crystal; symmetry; method; result
AgCuCdSiS4; I-4; r²SCAN+rVV10; "G 22 GPa; elastic modulus 61 GPa"
Ni9Pt2Cu; P4/mmm; DFT (r2SCAN); "G 95.1 GPa; elastic modulus 249 GPa; Poisson's ratio σ 0.31; calculated density 11.8 g/cm³; inverse volume compressibility 216 GPa; universal anisotropy index A^U 0.64"